Computed values

Mg3FeSi2O8 [P2_1/c] | r2SCAN+U | magnetic moment per atom 0.29 μB/atom
BaRuPtO6 [P312], (11-20)-oriented surface, 5.3 Å film | optB88-vdW | magnetic moment per atom 0.00 μB/atom
RbK3Np2Te6 [C2/m] | r2SCAN+rVV10 | magnetic moment per atom 0.00 μB/atom
LiCa4Ag3 [Pmm2] | r2SCAN+rVV10 | magnetic moment per atom 0.00 μB/atom
calcium iodide [P-3m1] | r2SCAN+rVV10 | magnetic moment per atom 0.00 μB/atom
Ce2Ru2Al2C [C2/m], -1% uniaxial strain along [100] | HSEsol | magnetic moment per atom 0.29 μB/atom
V4GeSiN2 [P-6m2] | DFT-r2SCAN | magnetic moment per atom 0.03 μB/atom
LaNiRhGe2 [I-4m2] | DFT-r2SCAN | magnetic moment per atom 0.22 μB/atom
Ge2TeS [Pmc21] | r2SCAN+D4 | magnetic moment per atom 0.00 μB/atom
3R-niobium disulphide | rev-vdW-DF2 | magnetic moment per atom 0.00 μB/atom
GeCl2F2 [C2/c] | r2SCAN+rVV10 | magnetic moment per atom 0.00 μB/atom
TiFeCuSn [F-43m] | DFT-r2SCAN | magnetic moment per atom 0.00 μB/atom